Within DFT (r2SCAN), Na8Pd9Pb3 (C2/m) is found to have a conventional cell volume (40 atoms) of 874.8 Å³.
Rb2HgBiF6 (Fm-3m) was studied in PET-MAD-S 1.6 (machine-learned potential), where its conventional cell volume (Z = 4) equals 867.1 Å³ and its volume per atom equals 21.68 Å³.
Within SevenNet-l3i5 (machine-learned potential), ScRhGa (Pnma) is found to have a conventional cell volume of 206.4 Å³ and a number of formula units Z of 4.
Within vdW-DF-cx, cubic hafnium(IV) nitride (I-43d) is found to have a conventional cell volume (28 atoms) of 295.7 Å³.
RbCePo2 (P63/mmc) was studied in r2SCAN+rVV10, where its conventional cell volume (Z = 2) equals 335.8 Å³.
Within DFT (PBEsol), Cs3TaO2S2 (Imm2) is found to have a conventional cell volume of 570.7 Å³ and a number of formula units Z of 2.
Within PET-OMat-S (machine-learned potential), AgPdSn (Imm2) is found to have a conventional cell volume (6 atoms) of 112.0 Å³ and a volume per atom of 18.66 Å³.
Within revPBE, Li2TiWO6 (P4/m) is found to have a conventional cell volume of 110.0 Å³, a number of formula units Z of 1 and a volume per atom of 11.00 Å³.
Zn8S7Se (P3m1) was studied in DFT (PBEsol), where its conventional cell volume equals 314.0 Å³, its number of formula units Z equals 1 and its volume per atom equals 19.62 Å³.
Within DFT (PBEsol), GaS (gallium(II) sulfide) (I4/mmm) is found to have a conventional cell volume (8 atoms) of 139.2 Å³.
Within DFT (PBE), SrPb2Zr2Nb2O12 (R-3m) is found to have a conventional cell volume (hexagonal axes) of 827.2 Å³ and a number of atoms in the cell of 57.
Ta3O7F (Cmmm) was studied in DFT (r2SCAN), where its conventional cell volume equals 312.0 Å³ and its number of atoms in the cell equals 22.